{"formula": "Bi2O4Sr", "sg": "No. 12", "case": "electrons in the conduction band", "xc": "HSE06+SOC", "Seebeck coefficient (1e+18 cm⁻³ doping, 900 K) [μV/K]": -644, "Seebeck coefficient (1e+19 cm⁻³ doping, 900 K) [μV/K]": -446, "Seebeck coefficient (1e+20 cm⁻³ doping, 900 K) [μV/K]": -250, "Seebeck coefficient (1e+21 cm⁻³ doping, 900 K) [μV/K]": -85}